compound, space group, theory, remark, K/G, vl [km/s], transverse sound velocity [km/s], Debye sound velocity vD [km/s], T_Debye [K], minimum lattice thermal conductivity [W m⁻¹ K⁻¹]
Gd₂BaTe₄, Pnma, r2SCAN+rVV10, -, 2.03, 3.33, 1.82, 2.03, 183, 0.36
Pd6CuBi, P4/mmm, r²SCAN, "metallic, and in good metals electrons carry most of the heat", 4.64, 4.10, 1.68, 1.90, 226, 0.66
MnLaN₂, P1, r²SCAN, -, 2.06, 5.77, 3.13, 3.50, 423, 1.1
MgCuGa, Imma, r²SCAN, "metallic, and in good metals electrons carry most of the heat", 1.83, 5.20, 2.93, 3.26, 390, 1.0
Cr₂F₇, Imma, r2SCAN+U, -, 1.34, 4.62, 2.83, 3.12, 392, 1.0
ZrIrIn, P-62m, r²SCAN, "metallic, and in good metals electrons carry most of the heat", 2.67, 4.55, 2.27, 2.55, 285, 0.71
PdCa₂Ge₂, C2/m, r²SCAN, "metallic, and in good metals electrons carry most of the heat", 1.76, 4.88, 2.78, 3.09, 329, 0.74
SnRh₂Ca₂, C2/c, r²SCAN, "metallic, and in good metals electrons carry most of the heat", 2.40, 4.40, 2.28, 2.55, 270, 0.63
Y2MgZn2, Cmmm, r²SCAN, "metallic, and in good metals electrons carry most of the heat", 1.74, 4.55, 2.59, 2.88, 301, 0.67
NiMg₅La, Cmcm, r²SCAN, "metallic, and in good metals electrons carry most of the heat", 1.74, 4.93, 2.82, 3.13, 331, 0.74
Sn₅RhBa, P4/mmm, r²SCAN, "metallic, and in good metals electrons carry most of the heat", 1.73, 3.77, 2.15, 2.39, 240, 0.51
AlGa₄Cu, I4/mcm, r²SCAN, "metallic, and in good metals electrons carry most of the heat", 2.35, 4.51, 2.35, 2.63, 308, 0.79